First-principles data

We ran GGA-PBEsol on Mn1 Pd8 [I4/mmm] and found that its unit cell volume (Z = 2) is 259.8 Å³.

When Heusler TaNi2Ga is calculated with SevenNet-l3i5 (machine-learned potential), the conventional cell volume (Z = 4) is 214.0 Å³.

We ran r2SCAN+rVV10 on Hg1 Pr1 Sn2 [P4/mmm] and found that its unit cell volume (4 atoms) is 103.3 Å³.

We ran r2SCAN+rVV10 on O7 Ru2 Si1 [P2] and found that its conventional cell volume (80 atoms) is 932.8 Å³.

We ran r²SCAN on Nb3 Ti5 [Pmm2] and found that its unit cell volume is 141.4 Å³, its number of formula units Z is 1 and its volume per atom is 17.68 Å³.

When Bi1 S2 Ti1 [P-6m2] is calculated with GGA-PBEsol, the unit cell volume is 83.95 Å³, the number of formula units Z is 1 and the volume per atom is 20.99 Å³.

When Fe1 Li3 O4 [P2/c] is calculated with r2SCAN+U, the volume of the unit cell is 130.7 Å³, the number of formula units Z is 2 and the volume per atom is 8.170 Å³.

When CuAu-ordered InGaP2 [P-4m2] is calculated with GGA-PBEsol, the volume of the unit cell is 90.53 Å³ and the number of formula units Z is 1.

We ran GGA-PBEsol on LaPd3Si [P4mm] and found that its volume of the conventional unit cell (5 atoms) is 91.26 Å³.

When Bi1 Cs1 O2 [C2/c] is calculated with r²SCAN, the cell volume V (16 atoms) is 393.0 Å³ and the volume per atom is 24.56 Å³.

We ran r²SCAN on Ni5 V1 [F-43m] and found that its cell volume is 265.1 Å³, its number of atoms in the cell is 24 and its volume per atom is 11.05 Å³.

When Br2 Sr3 Tl2 [I4/mmm] is calculated with r2SCAN+rVV10, the volume of the conventional unit cell (Z = 2) is 436.5 Å³.

We ran r2SCAN+rVV10 on zirconium pentatelluride [Cmcm] and found that its unit cell volume is 814.4 Å³ and its number of atoms in the cell is 24.

When As3 B4 P1 [Pmn2_1] is calculated with r²SCAN, the volume of the unit cell is 210.4 Å³ and the number of formula units Z is 2.

We ran PET-MAD-S 1.6 (machine-learned potential) on Br4 Cl2 Cs1 Li1 Sn1 [C2] and found that its volume of the unit cell is 640.0 Å³, its number of formula units Z is 2 and its volume per atom is 35.56 Å³.

We ran GGA-PBEsol on F1 Mo1 Te2 [R-3m] and found that its unit cell volume (hexagonal axes, 12 atoms) is 266.7 Å³ and its volume per atom is 22.22 Å³.

We ran GGA-PBEsol on In2 Pt3 [P6_3/mmc] and found that its conventional cell volume (Z = 4) is 368.8 Å³.

When NaHf2B5 [R-3m] is calculated with r²SCAN, the volume of the unit cell (hexagonal axes) is 548.6 Å³, the number of atoms in the cell is 48 and the volume per atom is 11.43 Å³.

We ran GGA-PBEsol on Ba1 Ca2 P2 [Cmc2_1] and found that its unit-cell volume (20 atoms) is 568.2 Å³.

When Ge1 Nd1 Si1 [Imma] is calculated with PET-OMat-S (machine-learned potential) (remark: doubtful: it relaxed to a cell whose proportions differ from the given one's by over 8%), the unit cell volume (Z = 4) is 265.1 Å³.

We ran PET-OMat-S (machine-learned potential) on P1 Te2 Y3 [P-3m1] and found that its volume of the unit cell (Z = 1) is 162.2 Å³ and its volume per atom is 27.03 Å³.

We ran r²SCAN on Cs1 I5 Rb4 [Immm] and found that its cell volume (20 atoms) is 1048 Å³.

When Br1 Cl5 Sr3 [Amm2] is calculated with r²SCAN, the cell volume is 491.2 Å³ and the number of atoms in the cell is 18.

We ran r2SCAN+rVV10 on Li1 Np2 Rb1 Te4 [Cmcm] and found that its unit-cell volume is 1107 Å³ and its number of atoms in the cell is 32.

When Ge1 O4 Sn1 [Cmmm] is calculated with PBE+D3, the unit cell volume is 134.2 Å³, the number of formula units Z is 2 and the volume per atom is 11.18 Å³.

When Al1 Ni1 W2 [Pmm2] is calculated with r²SCAN, the unit cell volume (Z = 1) is 57.08 Å³.

We ran r2SCAN+U on delafossite silver ferrite [R-3m] and found that its cell volume V (hexagonal axes) is 149.8 Å³, its number of formula units Z is 3 and its volume per atom is 12.48 Å³.

When B20 cobalt monosilicide is calculated with GGA-PBE, the volume of the unit cell is 87.59 Å³ and the number of formula units Z is 4.

When Ba1 Ge1 O2 S1 [P4/mmm] is calculated with PBE+D3, the unit cell volume (5 atoms) is 82.57 Å³.

When TiWN2 [R-3m] is calculated with GGA-PBE, the volume of the conventional unit cell (hexagonal axes) is 118.7 Å³, the number of atoms in the cell is 12 and the volume per atom is 9.889 Å³.

When Hf3Rh2Cu [P4/mmm] is calculated with r²SCAN, the conventional cell volume is 102.2 Å³ and the number of atoms in the cell is 6.

We ran PET-MAD-S 1.6 (machine-learned potential) on Ag1 Si1 Y1 [P-62m] and found that its unit-cell volume is 180.6 Å³ and its number of formula units Z is 3.